Calculated properties

Compound, Space group, Functional, Result
Ta2RuO7F, No. 65, r2SCAN, vibrational free energy at 50 K 70 meV/atom; vibrational free energy at 100 K 69 meV/atom; vibrational free energy at 200 K 61 meV/atom; vibrational free energy at 298 K 45 meV/atom; vibrational free energy at 600 K -38 meV/atom; vibrational free energy at 1000 K -202 meV/atom
CoLaTeO6, No. 149, r2SCAN+U, vibrational free energy at 50 K 73 meV/atom; vibrational free energy at 100 K 72 meV/atom; vibrational free energy at 200 K 63 meV/atom; vibrational free energy at 298 K 48 meV/atom; vibrational free energy at 600 K -32 meV/atom; vibrational free energy at 1000 K -193 meV/atom
RbAs, No. 19, r2SCAN+rVV10, vibrational free energy at 50 K 17 meV/atom; vibrational free energy at 100 K 9 meV/atom; vibrational free energy at 200 K -23 meV/atom; vibrational free energy at 298 K -66 meV/atom; vibrational free energy at 600 K -242 meV/atom; vibrational free energy at 1000 K -536 meV/atom
Sc2SrS4, No. 62, r2SCAN, vibrational free energy at 50 K 39 meV/atom; vibrational free energy at 100 K 36 meV/atom; vibrational free energy at 200 K 22 meV/atom; vibrational free energy at 298 K -2 meV/atom; vibrational free energy at 600 K -119 meV/atom; vibrational free energy at 1000 K -332 meV/atom
SrCa3Ti4O12, Pm, r2SCAN, vibrational free energy at 50 K 63 meV/atom; vibrational free energy at 100 K 62 meV/atom; vibrational free energy at 200 K 53 meV/atom; vibrational free energy at 298 K 36 meV/atom; vibrational free energy at 600 K -51 meV/atom; vibrational free energy at 1000 K -223 meV/atom
Ac2NI2Cl, No. 72, r2SCAN+rVV10, vibrational free energy at 50 K 27 meV/atom; vibrational free energy at 100 K 21 meV/atom; vibrational free energy at 200 K -6 meV/atom; vibrational free energy at 298 K -42 meV/atom; vibrational free energy at 600 K -198 meV/atom; vibrational free energy at 1000 K -464 meV/atom
La2SiO5, No. 15, r2SCAN, vibrational free energy at 50 K 69 meV/atom; vibrational free energy at 100 K 67 meV/atom; vibrational free energy at 200 K 56 meV/atom; vibrational free energy at 298 K 37 meV/atom; vibrational free energy at 600 K -55 meV/atom; vibrational free energy at 1000 K -232 meV/atom
Bi2Co2NbSc, No. 31, r2SCAN, vibrational free energy at 50 K 32 meV/atom; vibrational free energy at 100 K 28 meV/atom; vibrational free energy at 200 K 10 meV/atom; vibrational free energy at 298 K -18 meV/atom; vibrational free energy at 600 K -149 meV/atom; vibrational free energy at 1000 K -382 meV/atom
alpha-Cu2As2O7, -, r2SCAN, vibrational free energy at 50 K 72 meV/atom; vibrational free energy at 100 K 70 meV/atom; vibrational free energy at 200 K 59 meV/atom; vibrational free energy at 298 K 41 meV/atom; vibrational free energy at 600 K -48 meV/atom; vibrational free energy at 1000 K -221 meV/atom
Cr2AlInO6, No. 146, r2SCAN+U, vibrational free energy at 50 K 77 meV/atom; vibrational free energy at 100 K 76 meV/atom; vibrational free energy at 200 K 71 meV/atom; vibrational free energy at 298 K 59 meV/atom; vibrational free energy at 600 K -10 meV/atom; vibrational free energy at 1000 K -157 meV/atom
LiO8, No. 166, r2SCAN+rVV10, vibrational free energy at 50 K 69 meV/atom; vibrational free energy at 100 K 66 meV/atom; vibrational free energy at 200 K 51 meV/atom; vibrational free energy at 298 K 28 meV/atom; vibrational free energy at 600 K -80 meV/atom; vibrational free energy at 1000 K -277 meV/atom
GeS, No. 186, r2SCAN+rVV10, vibrational free energy at 50 K 34 meV/atom; vibrational free energy at 100 K 29 meV/atom; vibrational free energy at 298 K -22 meV/atom; vibrational free energy at 600 K -158 meV/atom; vibrational free energy at 1000 K -397 meV/atom
ilmenite BiNaO3, -, r2SCAN, vibrational free energy at 50 K 57 meV/atom; vibrational free energy at 100 K 55 meV/atom; vibrational free energy at 200 K 43 meV/atom; vibrational free energy at 298 K 24 meV/atom; vibrational free energy at 600 K -74 meV/atom; vibrational free energy at 1000 K -260 meV/atom
CoBa2Si2O7, No. 15, r2SCAN+U, vibrational free energy at 50 K 74 meV/atom; vibrational free energy at 100 K 72 meV/atom; vibrational free energy at 200 K 61 meV/atom; vibrational free energy at 298 K 43 meV/atom; vibrational free energy at 600 K -47 meV/atom; vibrational free energy at 1000 K -220 meV/atom
RhYF6, No. 148, r2SCAN, vibrational free energy at 50 K 52 meV/atom; vibrational free energy at 100 K 50 meV/atom; vibrational free energy at 200 K 37 meV/atom; vibrational free energy at 298 K 15 meV/atom; vibrational free energy at 600 K -90 meV/atom; vibrational free energy at 1000 K -286 meV/atom
CsPdCl3, Ibam, r2SCAN+rVV10, vibrational free energy at 50 K 26 meV/atom; vibrational free energy at 100 K 18 meV/atom; vibrational free energy at 200 K -9 meV/atom; vibrational free energy at 298 K -47 meV/atom; vibrational free energy at 600 K -207 meV/atom; vibrational free energy at 1000 K -478 meV/atom
AlSr2BaO4F, No. 140, r2SCAN, vibrational free energy at 50 K 55 meV/atom; vibrational free energy at 100 K 52 meV/atom; vibrational free energy at 200 K 40 meV/atom; vibrational free energy at 298 K 19 meV/atom; vibrational free energy at 600 K -83 meV/atom; vibrational free energy at 1000 K -275 meV/atom
monoclinic CrSrO4, -, r2SCAN, vibrational free energy at 50 K 71 meV/atom; vibrational free energy at 100 K 69 meV/atom; vibrational free energy at 200 K 57 meV/atom; vibrational free energy at 298 K 37 meV/atom; vibrational free energy at 600 K -58 meV/atom; vibrational free energy at 1000 K -239 meV/atom
DyTlTe2, No. 166, r2SCAN+rVV10, vibrational free energy at 50 K 13 meV/atom; vibrational free energy at 100 K 3 meV/atom; vibrational free energy at 200 K -32 meV/atom; vibrational free energy at 298 K -79 meV/atom; vibrational free energy at 600 K -269 meV/atom; vibrational free energy at 1000 K -580 meV/atom
Ti2Sn3O10, Cmm2, r2SCAN, vibrational free energy at 50 K 71 meV/atom; vibrational free energy at 100 K 70 meV/atom; vibrational free energy at 200 K 63 meV/atom; vibrational free energy at 298 K 48 meV/atom; vibrational free energy at 600 K -30 meV/atom; vibrational free energy at 1000 K -190 meV/atom
VAlO4, No. 63, r2SCAN, vibrational free energy at 50 K 86 meV/atom; vibrational free energy at 100 K 85 meV/atom; vibrational free energy at 200 K 80 meV/atom; vibrational free energy at 298 K 69 meV/atom; vibrational free energy at 600 K 2 meV/atom; vibrational free energy at 1000 K -139 meV/atom
HfNb3O6, R-3, r2SCAN, vibrational free energy at 50 K 67 meV/atom; vibrational free energy at 100 K 66 meV/atom; vibrational free energy at 200 K 58 meV/atom; vibrational free energy at 298 K 43 meV/atom; vibrational free energy at 600 K -39 meV/atom; vibrational free energy at 1000 K -203 meV/atom
MgSiS3, No. 11, r2SCAN+rVV10, vibrational free energy at 50 K 51 meV/atom; vibrational free energy at 100 K 48 meV/atom; vibrational free energy at 200 K 36 meV/atom; vibrational free energy at 298 K 15 meV/atom; vibrational free energy at 600 K -89 meV/atom; vibrational free energy at 1000 K -284 meV/atom
CoMg3O4, No. 65, r2SCAN+U, vibrational free energy at 50 K 70 meV/atom; vibrational free energy at 100 K 69 meV/atom; vibrational free energy at 200 K 64 meV/atom; vibrational free energy at 298 K 52 meV/atom; vibrational free energy at 600 K -21 meV/atom; vibrational free energy at 1000 K -173 meV/atom
YAsP4, No. 11, r2SCAN, vibrational free energy at 50 K 47 meV/atom; vibrational free energy at 100 K 45 meV/atom; vibrational free energy at 200 K 32 meV/atom; vibrational free energy at 298 K 9 meV/atom; vibrational free energy at 600 K -99 meV/atom; vibrational free energy at 1000 K -300 meV/atom
RbLaSiC4N8, No. 82, r2SCAN, vibrational free energy at 50 K 108 meV/atom; vibrational free energy at 100 K 105 meV/atom; vibrational free energy at 200 K 93 meV/atom; vibrational free energy at 298 K 73 meV/atom; vibrational free energy at 600 K -16 meV/atom; vibrational free energy at 1000 K -183 meV/atom
BaSm2NiO5, Immm, r2SCAN+U, vibrational free energy at 50 K 50 meV/atom; vibrational free energy at 100 K 47 meV/atom; vibrational free energy at 200 K 34 meV/atom; vibrational free energy at 298 K 12 meV/atom; vibrational free energy at 600 K -96 meV/atom; vibrational free energy at 1000 K -295 meV/atom
Cr2WF8, P-1, r2SCAN+U, vibrational free energy at 50 K 50 meV/atom; vibrational free energy at 100 K 48 meV/atom; vibrational free energy at 200 K 35 meV/atom; vibrational free energy at 298 K 13 meV/atom; vibrational free energy at 600 K -94 meV/atom; vibrational free energy at 1000 K -292 meV/atom
BaAu2GeSe4, I222, r2SCAN+rVV10, vibrational free energy at 50 K 21 meV/atom; vibrational free energy at 100 K 13 meV/atom; vibrational free energy at 200 K -16 meV/atom; vibrational free energy at 298 K -57 meV/atom; vibrational free energy at 600 K -225 meV/atom; vibrational free energy at 1000 K -508 meV/atom
WF5, No. 15, r2SCAN+U+rVV10, vibrational free energy at 50 K 53 meV/atom; vibrational free energy at 100 K 50 meV/atom; vibrational free energy at 200 K 33 meV/atom; vibrational free energy at 298 K 9 meV/atom; vibrational free energy at 600 K -105 meV/atom; vibrational free energy at 1000 K -313 meV/atom
SrTb2S4, Pnma, r2SCAN, vibrational free energy at 50 K 32 meV/atom; vibrational free energy at 100 K 28 meV/atom; vibrational free energy at 200 K 9 meV/atom; vibrational free energy at 298 K -21 meV/atom; vibrational free energy at 600 K -155 meV/atom; vibrational free energy at 1000 K -391 meV/atom
Rb3PO4, No. 62, r2SCAN, vibrational free energy at 50 K 61 meV/atom; vibrational free energy at 100 K 57 meV/atom; vibrational free energy at 200 K 38 meV/atom; vibrational free energy at 298 K 12 meV/atom; vibrational free energy at 600 K -107 meV/atom; vibrational free energy at 1000 K -318 meV/atom